Computed values

Formula  Space group  System  Method  Remark  Substitution energy [eV]
Sc$_2$AuAl$_3$  R$\bar{3}$m, rhombohedral  In-for-Au substitution, 1 in every 8 substituted  LDA  doubtful: it includes the strain energy of another functional's geometry  1.4
PtNiCuAl$_3$  P3m1, trigonal  Ag-for-Cu substitution, 1 in every 6 substituted  PET-OMAD-S (machine-learned potential)  -  0.6
Ti8CN3  P-4m2  O substituting for N (site 1 of 2), 1 in 6  PBEsol  -  -1.6
Ti12AgIn3  P4/mmm  Cd substituting for In (site 2 of 2), 1 in 6  SOGGA11  doubtful: it includes the strain energy of another functional's geometry  0.7
MoMnGaC  P$\bar{3}$m1, trigonal  Sn-for-Ga substitution, 1 in every 8 substituted  PET-OMat-S (machine-learned potential)  -  0.7
Sc3Cu3SiGe2  P31m  Au substituting for Cu, 1 in 9  PBEsol  -  -0.3
BaNi$_4$O$_8$  R$\bar{3}$m, rhombohedral  S-for-Ni substitution (site 1 of 2), 1 in every 8 substituted  HSE06  doubtful: it includes the strain energy of another functional's geometry  -1.4
B$_3$Si  Imma, orthorhombic  Pt-for-B substitution (site 2 of 4), 1 in every 24 substituted  r2SCAN+rVV10  -  4.0
barium carbide  C2/c, monoclinic  Sr-for-Ba substitution, 1 in every 8 substituted  PET-OMAD-S (machine-learned potential)  -  -0.2
YAuAl  Pnma  Cd substituting for Au, 1 in 8  r²SCAN  -  1.5
2H-YCuO$_2$  P6$_3$/mmc, hexagonal  Zn-for-Cu substitution, 1 in every 8 substituted  PBEsol  -  0.9
La$_2$Zn$_3$Ge  Pmm2, orthorhombic  Hg-for-Zn substitution (next to 2 Ge and 1 Zn), 1 in every 12 substituted  PBEsol  -  -0.1
WMo3S2Se6  Pmm2  V substituting for Mo (site 2 of 3), 1 in 6  r2SCAN+rVV10  -  0.0
Sc$_2$GaAlN$_4$  P2/m, monoclinic  Cd-for-Al substitution, 1 in every 4 substituted  LDA  doubtful: it includes the strain energy of another functional's geometry  5.5
Ta$_2$CrFe  Fm$\bar{3}$m, cubic  Cu-for-Fe substitution, 1 in every 8 substituted  r²SCAN  -  0.8
Ta$_7$Ir$_6$  R$\bar{3}$m, rhombohedral  Zr-for-Ta substitution (15-fold site), 1 in every 28 substituted  PBEsol  -  -0.3